{"compound": "cubic TaAgBa2O6", "space_group": "#225", "method": "r²SCAN", "heat capacity at constant volume (50 K) [J/(mol K)]": 51, "heat capacity at constant volume (100 K) [J/(mol K)]": 115, "heat capacity at constant volume (200 K) [J/(mol K)]": 181, "heat capacity at constant volume (298 K) [J/(mol K)]": 210, "heat capacity at constant volume (600 K) [J/(mol K)]": 238, "heat capacity at constant volume (1000 K) [J/(mol K)]": 245}
{"compound": "orthorhombic CdMgSe2", "space_group": "#26", "method": "r²SCAN+rVV10", "heat capacity at constant volume (50 K) [J/(mol K)]": 36.4, "heat capacity at constant volume (100 K) [J/(mol K)]": 65.2, "heat capacity at constant volume (200 K) [J/(mol K)]": 87.6, "heat capacity at constant volume (298 K) [J/(mol K)]": 94.0, "heat capacity at constant volume (600 K) [J/(mol K)]": 98.4, "heat capacity at constant volume (1000 K) [J/(mol K)]": 99.2}
{"compound": "BaBiO(BO3)", "space_group": "C2/m", "method": "r²SCAN", "heat capacity at constant volume (50 K) [J/(mol K)]": 39.2, "heat capacity at constant volume (100 K) [J/(mol K)]": 74.2, "heat capacity at constant volume (200 K) [J/(mol K)]": 109.2, "heat capacity at constant volume (298 K) [J/(mol K)]": 128.1, "heat capacity at constant volume (600 K) [J/(mol K)]": 155.4, "heat capacity at constant volume (1000 K) [J/(mol K)]": 166.6}
{"compound": "orthorhombic Er2SiO4S", "space_group": "#64", "method": "r²SCAN", "heat capacity at constant volume (50 K) [J/(mol K)]": 27.2, "heat capacity at constant volume (100 K) [J/(mol K)]": 70.4, "heat capacity at constant volume (200 K) [J/(mol K)]": 122.4, "heat capacity at constant volume (298 K) [J/(mol K)]": 148.8, "heat capacity at constant volume (600 K) [J/(mol K)]": 181.6, "heat capacity at constant volume (1000 K) [J/(mol K)]": 192.0}
{"compound": "trigonal IrPtSrO6", "space_group": "#149", "method": "r²SCAN", "heat capacity at constant volume (50 K) [J/(mol K)]": 32.4, "heat capacity at constant volume (100 K) [J/(mol K)]": 72.0, "heat capacity at constant volume (200 K) [J/(mol K)]": 132.3, "heat capacity at constant volume (298 K) [J/(mol K)]": 168.3, "heat capacity at constant volume (600 K) [J/(mol K)]": 207.0, "heat capacity at constant volume (1000 K) [J/(mol K)]": 217.8}
{"compound": "cubic Cr4AlS8", "space_group": "#216", "method": "r²SCAN", "heat capacity at constant volume (50 K) [J/(mol K)]": 51, "heat capacity at constant volume (100 K) [J/(mol K)]": 140, "heat capacity at constant volume (200 K) [J/(mol K)]": 248, "heat capacity at constant volume (298 K) [J/(mol K)]": 285, "heat capacity at constant volume (600 K) [J/(mol K)]": 313, "heat capacity at constant volume (1000 K) [J/(mol K)]": 320}
{"compound": "monoclinic Cd2Si2As3P", "space_group": "#5", "method": "r²SCAN", "heat capacity at constant volume (50 K) [J/(mol K)]": 56.0, "heat capacity at constant volume (100 K) [J/(mol K)]": 107.2, "heat capacity at constant volume (200 K) [J/(mol K)]": 159.2, "heat capacity at constant volume (298 K) [J/(mol K)]": 178.4, "heat capacity at constant volume (600 K) [J/(mol K)]": 193.6, "heat capacity at constant volume (1000 K) [J/(mol K)]": 197.6}
{"compound": "cubic CdHg3Te4", "space_group": "#215", "method": "r²SCAN+rVV10", "heat capacity at constant volume (50 K) [J/(mol K)]": 119.2, "heat capacity at constant volume (100 K) [J/(mol K)]": 169.6, "heat capacity at constant volume (200 K) [J/(mol K)]": 191.2, "heat capacity at constant volume (298 K) [J/(mol K)]": 196.0, "heat capacity at constant volume (600 K) [J/(mol K)]": 198.4, "heat capacity at constant volume (1000 K) [J/(mol K)]": 199.2}
{"compound": "rhombohedral NH4MnAs3S6", "space_group": "#146", "method": "r²SCAN", "heat capacity at constant volume (50 K) [J/(mol K)]": 86, "heat capacity at constant volume (100 K) [J/(mol K)]": 171, "heat capacity at constant volume (200 K) [J/(mol K)]": 248, "heat capacity at constant volume (298 K) [J/(mol K)]": 274, "heat capacity at constant volume (600 K) [J/(mol K)]": 308, "heat capacity at constant volume (1000 K) [J/(mol K)]": 332}
{"compound": "InHfSbO6", "space_group": "P-31c", "method": "r²SCAN", "heat capacity at constant volume (50 K) [J/(mol K)]": 26.1, "heat capacity at constant volume (100 K) [J/(mol K)]": 66.6, "heat capacity at constant volume (200 K) [J/(mol K)]": 131.4, "heat capacity at constant volume (298 K) [J/(mol K)]": 169.2, "heat capacity at constant volume (600 K) [J/(mol K)]": 207.0, "heat capacity at constant volume (1000 K) [J/(mol K)]": 217.8}
{"compound": "monoclinic Cd2Na4Si3O10", "space_group": "#15", "method": "r²SCAN", "heat capacity at constant volume (50 K) [J/(mol K)]": 65, "heat capacity at constant volume (100 K) [J/(mol K)]": 160, "heat capacity at constant volume (200 K) [J/(mol K)]": 281, "heat capacity at constant volume (298 K) [J/(mol K)]": 346, "heat capacity at constant volume (600 K) [J/(mol K)]": 428, "heat capacity at constant volume (1000 K) [J/(mol K)]": 456}
{"compound": "Sr4PbO5", "space_group": "I4", "method": "r²SCAN", "heat capacity at constant volume (50 K) [J/(mol K)]": 58, "heat capacity at constant volume (100 K) [J/(mol K)]": 132, "heat capacity at constant volume (200 K) [J/(mol K)]": 202, "heat capacity at constant volume (298 K) [J/(mol K)]": 226, "heat capacity at constant volume (600 K) [J/(mol K)]": 243, "heat capacity at constant volume (1000 K) [J/(mol K)]": 247}
{"compound": "trigonal Bi2Ca2Sr", "space_group": "#164", "method": "r²SCAN+rVV10", "heat capacity at constant volume (50 K) [J/(mol K)]": 64.0, "heat capacity at constant volume (100 K) [J/(mol K)]": 99.5, "heat capacity at constant volume (200 K) [J/(mol K)]": 117.0, "heat capacity at constant volume (298 K) [J/(mol K)]": 121.0, "heat capacity at constant volume (600 K) [J/(mol K)]": 124.0, "heat capacity at constant volume (1000 K) [J/(mol K)]": 124.5}
{"compound": "K2B12H12", "space_group": "Fm-3", "method": "r²SCAN", "heat capacity at constant volume (50 K) [J/(mol K)]": 57, "heat capacity at constant volume (100 K) [J/(mol K)]": 88, "heat capacity at constant volume (200 K) [J/(mol K)]": 151, "heat capacity at constant volume (298 K) [J/(mol K)]": 244, "heat capacity at constant volume (600 K) [J/(mol K)]": 434, "heat capacity at constant volume (1000 K) [J/(mol K)]": 533}
{"compound": "CrTeSe4", "space_group": "P2/m", "method": "r²SCAN+rVV10", "heat capacity at constant volume (50 K) [J/(mol K)]": 49.8, "heat capacity at constant volume (100 K) [J/(mol K)]": 102.6, "heat capacity at constant volume (200 K) [J/(mol K)]": 134.4, "heat capacity at constant volume (298 K) [J/(mol K)]": 142.8, "heat capacity at constant volume (600 K) [J/(mol K)]": 147.6, "heat capacity at constant volume (1000 K) [J/(mol K)]": 148.8}
{"compound": "triclinic WIn6MgO12", "space_group": "#2", "method": "r²SCAN+U", "heat capacity at constant volume (50 K) [J/(mol K)]": 60, "heat capacity at constant volume (100 K) [J/(mol K)]": 162, "heat capacity at constant volume (200 K) [J/(mol K)]": 314, "heat capacity at constant volume (298 K) [J/(mol K)]": 392, "heat capacity at constant volume (600 K) [J/(mol K)]": 468, "heat capacity at constant volume (1000 K) [J/(mol K)]": 486}